Computed values

We ran r²SCAN+U+rVV10 on Br6MnNb (P312, trigonal) and found that its total magnetic moment per formula unit is 0.00 μB.
When Al4LaPt (Cmcm, orthorhombic) is calculated with r2SCAN meta-GGA, the magnetic moment per formula unit is 0.00 μB.
We ran r2SCAN meta-GGA on TaMnIr2 (Pmmm) (remark: not the ground state) and found that its total spin moment is 0.44 μB/formula unit.
When NiO4Se (Cmcm, orthorhombic) is calculated with HSE06 hybrid DFT (remark: not the ground state), the total magnetic moment is 2.00 μB/formula unit.
When F8NaYZn2 (I422, tetragonal) is calculated with r2SCAN meta-GGA, the total magnetic moment is 0.00 μB/formula unit.
When LiPdIrF6 (P-31c) is calculated with r2SCAN meta-GGA, the magnetic moment per formula unit is 0.00 μB.
We ran r²SCAN+rVV10 on Hg2Se4Si (I-42m, tetragonal) and found that its total magnetic moment is 0.00 μB per formula unit.
We ran WC on CrPt12Zn3 (P4/mmm) (remark: another spin order may be lower) and found that its total magnetic moment is 2.38 μB per formula unit.
When Mn3RuSi (P212121, orthorhombic) is calculated with r2SCAN meta-GGA, the magnetic moment per formula unit is 0.00 μB.
We ran r2SCAN meta-GGA on MnP-type PRu and found that its total spin moment is 0.00 μB/formula unit.
When inverse spinel Ga2NiO4 (P4122, tetragonal) is calculated with HSE06 hybrid DFT, the net moment is 0.00 μB/formula unit.
When NaNi2S3 (P-3m1, trigonal) is calculated with r2SCAN meta-GGA, the magnetic moment is 0.00 μB per formula unit.
When Al2Ge2La (P-3m1, trigonal) is calculated with r²SCAN+rVV10, the magnetic moment is 0.00 μB/formula unit.
We ran r2SCAN meta-GGA on AlBrCa2O3 (P4/nmm, tetragonal) and found that its net magnetic moment per formula unit is 0.00 μB.
When YNiGe2 (Cmcm) is calculated with r2SCAN meta-GGA, the magnetic moment is 0.00 μB per formula unit.
When double perovskite AlCa2NbO6 is calculated with r2SCAN meta-GGA, the total magnetic moment is 0.00 μB/formula unit.